Calculated properties

| compound | space group | case | method | remark | volume [A^3/atom] |
|---|---|---|---|---|---|
| CdCaBaBr6 | No. 163 | - | r2SCAN+rVV10 | - | 34.8 |
| InMgTe2 | No. 166 | - | r2SCAN+rVV10 | - | 28.0 |
| USbBi | No. 129 | +1.2% equibiaxial strain in (001) | r2SCAN | doubtful: the cell isn't fully relaxed | 29.8 |
| SnThTe | No. 129 | - | r2SCAN+rVV10 | - | 29.5 |